Calculated properties

* GaMn4V (No. 12): r2SCAN + spin-orbit coupling magnetic anisotropy constant 0.44 MJ/m³, magnetic anisotropy energy 0.047 meV per magnetic atom
* SnCo2Zr2 (No. 65): r2SCAN sizes of spin moments (with spin-orbit coupling, Co) 1.22 μB
* C2H6BaN8O4 (No. 15): r2SCAN+rVV10 bulk over shear modulus 2.28, longitudinal sound speed 4.71 km/s, transverse sound speed 2.48 km/s, mean sound speed 2.77 km/s, Debye temperature 384 K, minimum lattice thermal conductivity 1.2 W/(m K)
* HfLa2Se5 (No. 62): r2SCAN highest polar longitudinal frequency 222 cm-1
* Mn2Ni3Li5O10 (No. 2): r2SCAN+U shifted to the HSE06 gap onset of direct absorption at 10 per μm 1.70 eV, efficiency of an ideal solar cell 0.5 μm thick by direct absorption 28.9 %
* NbFe2Ba3O9 (No. 164): r2SCAN+U plasma frequency 1.11 eV, rms Fermi velocity 2.47 ×10⁵ m/s, resistivity times mean free path 109 ×10⁻¹⁶ Ω m², lowest plasma frequency 0.87 eV, highest plasma frequency 1.21 eV, resistivity times mean free path along best axis 96.0 ×10⁻¹⁶ Ω m²
* Cd(0001) on top of tetragonal zirconia-type HfO2(001): r2SCAN+rVV10 with HSE06 band edges electron barrier 1.25 eV
* Te2As2S, free-standing 2D crystal, parallel bilayer, Te-on-Te stacking: r2SCAN+D3(BJ) binding energy of the two layers 0.231 J/m²